Co3Ni (Pm-3m) / r²SCAN / energy difference ΔE = E(AFM) − E(FM) with both states in the same structure: 191.3 meV per magnetic atom / change in E_AFM − EFM per 1% volume expansion: -1.35 meV per magnetic atom / excess volume ΔV/V of the FM configuration over the antiparallel configuration: -0.93 % / local moment size ratio mFM/m_AFM: 1.11